Computed values

r2SCAN meta-GGA predicts that Al2CuS4 (I-42m) has an optical absorption per unit volume of a small spherical particle in water between 400 and 700 nm of 3.5 μm²/μm³ and an optical absorption per unit volume of a small spherical particle in water between 700 and 1350 nm of 12 μm²/μm³.
r2SCAN meta-GGA predicts that In2LiRu (Fm-3m) has an optical absorption per unit volume of a small spherical particle in water between 400 and 700 nm of 26 μm²/μm³ and an optical absorption per unit volume of a small spherical particle in water between 700 and 1350 nm of 5.9 μm²/μm³.
r2SCAN meta-GGA predicts that Zr4SiC2S (P-6m2) has an optical absorption per unit volume of a small spherical particle in water between 400 and 700 nm of 17 μm²/μm³ and an optical absorption per unit volume of a small spherical particle in water between 700 and 1350 nm of 5.3 μm²/μm³.
r2SCAN meta-GGA predicts that In2Ti (Cmmm) has an optical absorption per unit volume of a small spherical particle in water between 400 and 700 nm of 12 μm²/μm³ and an optical absorption per unit volume of a small spherical particle in water between 700 and 1350 nm of 4.6 μm²/μm³.
r2SCAN meta-GGA predicts that Ag5Ba2Zn5 (Pmmm) has an optical absorption per unit volume of a small spherical particle in water between 400 and 700 nm of 25 μm²/μm³ and an optical absorption per unit volume of a small spherical particle in water between 700 and 1350 nm of 3.8 μm²/μm³.
r2SCAN meta-GGA predicts that ordered Y3CTe0.5Se1.5 (C2/m) has an optical absorption per unit volume of a small spherical particle in water between 400 and 700 nm of 10 μm²/μm³ and an optical absorption per unit volume of a small spherical particle in water between 700 and 1350 nm of 11 μm²/μm³.
r2SCAN meta-GGA predicts that B4Ir5Y2 (Fmmm) has an optical absorption per unit volume of a small spherical particle in water between 400 and 700 nm of 13 μm²/μm³ and an optical absorption per unit volume of a small spherical particle in water between 700 and 1350 nm of 3.6 μm²/μm³.
r2SCAN meta-GGA gives B6Mn5 (Cmmm) an optical absorption per unit volume of a small spherical particle in water between 400 and 700 nm of 15 μm²/μm³ and an optical absorption per unit volume of a small spherical particle in water between 700 and 1350 nm of 5.4 μm²/μm³.
r2SCAN meta-GGA gives CuGaPt4 (C2/m) an optical absorption per unit volume of a small spherical particle in water between 400 and 700 nm of 18 μm²/μm³ and an optical absorption per unit volume of a small spherical particle in water between 700 and 1350 nm of 4.1 μm²/μm³.
r2SCAN meta-GGA predicts that GaHfPt2 (P63/mmc) has an optical absorption per unit volume of a small spherical particle in water between 400 and 700 nm of 11 μm²/μm³ and an optical absorption per unit volume of a small spherical particle in water between 700 and 1350 nm of 6.4 μm²/μm³.
r2SCAN meta-GGA predicts that P2Ti5 (C2/c) has an optical absorption per unit volume of a small spherical particle in water between 400 and 700 nm of 16 μm²/μm³ and an optical absorption per unit volume of a small spherical particle in water between 700 and 1350 nm of 4.5 μm²/μm³.
r2SCAN meta-GGA predicts that CGe2Mo2Y (P4/mmm) has an optical absorption per unit volume of a small spherical particle in water between 400 and 700 nm of 13 μm²/μm³ and an optical absorption per unit volume of a small spherical particle in water between 700 and 1350 nm of 5.0 μm²/μm³.
r2SCAN meta-GGA predicts that zirconium diphosphide (ZrP2) (I4/mcm) has an optical absorption per unit volume of a small spherical particle in water between 400 and 700 nm of 7.3 μm²/μm³ and an optical absorption per unit volume of a small spherical particle in water between 700 and 1350 nm of 3.4 μm²/μm³.
r2SCAN meta-GGA predicts that Pd14SbSn (P4/mmm) has an optical absorption per unit volume of a small spherical particle in water between 400 and 700 nm of 17 μm²/μm³ and an optical absorption per unit volume of a small spherical particle in water between 700 and 1350 nm of 4.3 μm²/μm³.
r2SCAN meta-GGA predicts that WSi (P213) has an optical absorption per unit volume of a small spherical particle in water between 400 and 700 nm of 11 μm²/μm³ and an optical absorption per unit volume of a small spherical particle in water between 700 and 1350 nm of 7.8 μm²/μm³.
r2SCAN meta-GGA gives AsBiC2Hf4 (P-6m2) an optical absorption per unit volume of a small spherical particle in water between 400 and 700 nm of 20 μm²/μm³ and an optical absorption per unit volume of a small spherical particle in water between 700 and 1350 nm of 4.9 μm²/μm³.